- ferric arsenate (Pmn2_1, no. 31): MACE-MPA-0 (machine-learned potential) (remark: not the ground state; without LO-TO splitting) highest-frequency Γ mode without LO–TO splitting 831 cm⁻¹
- BaFeMo2O8 (C2/m, no. 12): r²SCAN+U (remark: has imaginary modes; without LO-TO splitting) highest-frequency Γ mode without LO–TO splitting 940 cm⁻¹
- Sn2Ge9Si (P3m1): SevenNet-0 (machine-learned potential) (remark: without LO-TO splitting) highest-frequency Γ mode without LO–TO splitting 321 cm⁻¹
- CGe4Sn3 (P3m1, no. 156), pressurized to 1.5 GPa: SevenNet-0 (machine-learned potential) (remark: doubtful: it relaxed to a cell whose proportions differ from the given one's by over 8%; without LO-TO splitting) highest-frequency Γ mode without LO–TO splitting 505 cm⁻¹
- InLuZr4 (Cmmm, no. 65): DFT (PBEsol) (remark: without LO-TO splitting) highest-frequency Γ mode without LO–TO splitting 190 cm⁻¹
- Rb3CrO3F3 (R3), on the lattice of Rb3MoO3F3: CHGNet 0.3.0+D3(BJ) (machine-learned potential) (remark: without LO-TO splitting) highest-frequency Γ mode without LO–TO splitting 862 cm⁻¹
- CuSn2 (Fm-3m, no. 225): PET-OMAD-S (machine-learned potential) (remark: without LO-TO splitting) highest-frequency Γ mode without LO–TO splitting 131 cm⁻¹
- SbTeY2 (P4/mmm, no. 123): PET-OMAD-S (machine-learned potential) (remark: without LO-TO splitting) highest-frequency Γ mode without LO–TO splitting 181 cm⁻¹
- Ge3O4 (P2_1/c, no. 14): optB88-vdW (remark: without LO-TO splitting) highest-frequency Γ mode without LO–TO splitting 728 cm⁻¹
- Cd2STe (Pmn2_1, no. 31), pressurized to 0.5 GPa: Stillinger-Weber (force field) (remark: without LO-TO splitting) highest-frequency Γ mode without LO–TO splitting 361 cm⁻¹
- Nb2S8TaZr (P3m1, no. 156): rVV10 (remark: without LO-TO splitting) highest-frequency Γ mode without LO–TO splitting 376 cm⁻¹
- MoNb2Ru (C2/m, no. 12): DFT (PBEsol) (remark: without LO-TO splitting) highest-frequency Γ mode without LO–TO splitting 279 cm⁻¹